Compound; Space group; Method; Formation energy [eV/atom]
Pd3Rh; Pm-3m; MACE-MPA-0 (machine-learned potential); 0.07
CeRuC2; Amm2; r²SCAN; -0.26
Ti3HfN4; P-6m2, hexagonal; GGA-PBEsol; -1.79
Ga2Sr2I; R-3m, rhombohedral; r²SCAN; -1.03
Sn4NdSb4; R-3m, rhombohedral; GGA-PBEsol; -0.24
AlCuAg; F-43m, cubic; GGA-PBEsol; 0.10
ZrHfCSi; P4/mmm, tetragonal; GGA-PBE; -0.41
Al2ScN3; I-4m2, tetragonal; PET-OMAD-S (machine-learned potential); -1.49